Within r2SCAN, rhombohedral LaCuO₃ (+2.4% uniaxial deformation along [11-20], cell otherwise fixed) is found to have a min. optical phonon freq. at Γ (imag. as negative) of 51.18 cm⁻¹.

Within PBEsol, the Zr-Ru-In compound Zr₂RuIn [P4/mmm] is found to have a min. optical phonon freq. at Γ (imag. as negative) of 80.73 cm⁻¹.

Within PBEsol, the Sr-Mg-Pd compound SrMg₃Pd₂ [P6/mmm] is found to have a min. optical phonon freq. at Γ (imag. as negative) of 73.01 cm⁻¹.

Bi₂STeCl₂ [P3m1] (+2% uniaxial deformation along [0001]) was studied in PET-MAD-S 1.6+D3(BJ) (machine-learned potential), where its min. optical phonon freq. at Γ (imag. as negative) equals 20.11 cm⁻¹.

the palladium thallium fluoride PdTl₂F₆ [Fm-3m] (-1.5% uniaxial deformation along [110]) was studied in r2SCAN, where its min. optical phonon freq. at Γ (imag. as negative) equals 43.79 cm⁻¹, its average ε_∞ equals 2.993 and its static refractive index n(0) averaged over directions equals 1.730.

Within r2SCAN, Ga₅PN₃Sb [Imm2] is found to have a min. optical phonon freq. at Γ (imag. as negative) of 38.84 cm⁻¹.

Within PBEsol, NaCuHgSnSe4 [I-4] (-2.4% biaxial strain in the (110) plane) is found to have a min. optical phonon freq. at Γ (imag. as negative) of 24.48 cm⁻¹.

Within MACE-MPA-0 (machine-learned potential), Cu2CdSnSSe3 [Cm] is found to have a min. optical phonon freq. at Γ (imag. as negative) of 49.77 cm⁻¹.

Within SevenNet-0 (machine-learned potential), YAlV2O8 [I-4] is found to have a min. optical phonon freq. at Γ (imag. as negative) of -180.6 cm⁻¹.

Within PBEsol, the Zr-Ta compound ZrTa₅ [Cmmm] is found to have a min. optical phonon freq. at Γ (imag. as negative) of 80.00 cm⁻¹, a λ of 1.389 and an average distance an electron travels between collisions at 300 K of 1.711 nm.

KRbLaYTe₄ [P2/m] ((001) in-plane biaxial strain of -0.8%) was studied in PBEsol, where its min. optical phonon freq. at Γ (imag. as negative) equals 44.71 cm⁻¹.

the potassium scandium niobium oxide K₃ScNb₂O₈ [P-3m1] (with the lattice vectors of K₃LuNb₂O₈) was studied in r2SCAN, where its min. optical phonon freq. at Γ (imag. as negative) equals 16.90 cm⁻¹, its average ε_∞ equals 3.165, its static refractive index n(0) averaged over directions equals 1.779 and its double refraction (n_e − n_o) equals 0.004.

In experiments on AlAs (zincblende, F-43m), the thermal conductivity is 0.8 W/(cm K), or 80 W/(m K) and the thermal conductivity is 0.91 W/(cm K) (300 K). the aluminum arsenide AlAs [P4₂/mnm] was studied in r2SCAN, where its min. optical phonon freq. at Γ (imag. as negative) equals 22.93 cm⁻¹, its orientation-averaged phonon thermal conductivity at 300 K equals 34.03 W/m-K, its 300 K lattice thermal conductivity (LTC) transverse to the c axis equals 28.96 W/m-K, its lattice thermal conductivity parallel to c (300 K) equals 44.17 W/m-K and its isotopically pure lattice thermal conductivity κ_pure at 300 K, averaged over x, y and z equals 34.03 W/m-K.

the Sc-Co-Cd-In compound Sc₃Co₆CdIn₂ [C2/m] was studied in PET-OMat-S (machine-learned potential), where its min. optical phonon freq. at Γ (imag. as negative) equals 72.07 cm⁻¹.

Within PET-MAD-S 1.6 (machine-learned potential), the Ni-Au-Cd compound Ni₂AuCd [P4/mmm] (+1% uniaxial deformation along [100], cell otherwise fixed) is found to have a min. optical phonon freq. at Γ (imag. as negative) of 86.97 cm⁻¹.

the Hf-Ti-Nb compound HfTiNb₈ [Cmmm] ((010) in-plane biaxial strain of +3%) was studied in r2SCAN, where its min. optical phonon freq. at Γ (imag. as negative) equals -29.79 cm⁻¹.